First-principles data

r²SCAN gives SrAgScSe2S in Cmcm a nearest neighbours (Ag–S) of 2.49 Å, a nearest neighbours (Ag–Se) of 2.56 Å, a nearest neighbours (Sc–S) of 2.76 Å and a nearest neighbours (Sr–S) of 3.00 Å.

r²SCAN gives YSc2Se4 in No. 10 a nearest neighbours (Sc–Se) of 2.68 Å and a nearest neighbours (Y–Se) of 2.81 Å.

r²SCAN predicts that CrCo2Ni9 in P4/mmm has a nearest neighbours (Co–Ni) of 2.46 Å, a nearest neighbours (Cr–Ni) of 2.47 Å and a nearest neighbours (Ni–Ni) of 2.47 Å.

r²SCAN predicts that Mg4Rh2CuAu in No. 166 has a nearest neighbours (Mg–Rh) of 2.66 Å, a nearest neighbours (Mg–Cu) of 2.67 Å and a nearest neighbours (Mg–Au) of 2.73 Å.